DFT results

At the DFT-r2SCAN level, zinc oxide (0001) covered by YZn shows an interface energy of -3.82 J/m².